According to r2SCAN, SrMg2AuZn in I4mm has a mean Bader basin volume (Sr) of 20.6 Å³, a mean Bader basin volume (Mg) of 9.3 Å³, a mean Bader basin volume (Au) of 43.1 Å³ and a mean Bader basin volume (Zn) of 36.6 Å³.